{"formula": "Mn2Ni2SiAs", "sg": "Pmc21, orthorhombic", "xc": "DFT-r2SCAN", "formation energy [eV per atom]": -0.5}
{"formula": "BaRh2Ga2", "sg": "Fddd, orthorhombic", "xc": "DFT-r2SCAN", "formation energy [eV per atom]": -0.7}